{"formula": "CsTlF3", "sg": "Fm-3m", "xc": "GGA-PBEsol", "cell volume [Å³]": 847.6, "number of formula units Z": 8}
{"formula": "Ga2AlNAs2", "sg": "No. 156", "xc": "SevenNet-0 (machine-learned potential)", "cell volume V (Z = 2) [Å³]": 235.8}
{"formula": "CsIr4Al2Ge2", "sg": "No. 123", "xc": "r²SCAN", "cell volume [Å³]": 176.7, "number of formula units Z": 1}
{"formula": "TaIr2Ni", "sg": "No. 123", "xc": "GGA-PBEsol", "cell volume (Z = 1) [Å³]": 55.47, "volume per atom [Å³]": 13.87}
{"formula": "MoVC2", "sg": "No. 164", "xc": "LDA+SOC", "cell volume V [Å³]": 38.25, "number of atoms in the cell": 4}
{"formula": "SbIn3O6", "sg": "No. 146", "xc": "SevenNet-l3i5+D3(BJ) (machine-learned potential)", "unit cell volume (hexagonal axes, 30 atoms) [Å³]": 404.5}
{"formula": "Zr2TaTe6", "sg": "C2/m", "xc": "rev-vdW-DF2", "unit cell volume (Z = 2) [Å³]": 515.2}
{"formula": "Ba2HfO4", "sg": "No. 139", "xc": "GGA-PBEsol", "unit-cell volume [Å³]": 231.9, "number of formula units Z": 2}